Simulation summary

Task: estimate the r2SCAN+rVV10 result for SnMnRb2S4 in I-4.
Answer: Rb 4p orbital occupancy per atom 6.0, Rb 4p-band center vs. VBM (occupied states) -10.66 eV, Mn 3d orbital occupancy per atom 5.3, Mn 3d-band center vs. VBM (occupied states) -2.58 eV, Sn 5s orbital occupancy per atom 1.2 and Sn 5s-band center vs. VBM (occupied states) -8.65 eV

Q: What does r²SCAN give for YMg4Rh2 in P42/mnm?
A: The main component Vzz of the EFG tensor at Rh is -4.48 ×10²¹ V/m² and the asymmetry parameter η of the Rh EFG tensor is 0.81.

Q: What does r2SCAN+U give for Cd2OS in Pna21?
A: The shear modulus of elasticity is 17 GPa and the tensile modulus is 47 GPa.

Q: What does r2SCAN+rVV10 give for V(Cd)× in Cd3HgTe4 in P-4m2 (2f site (0.5, 0.5, 0.25), under Cd-rich conditions)?
A: The defect formation energy (no ionic relaxation) is 2.97 eV and the ΔM_tot is 0.0 Bohr magnetons.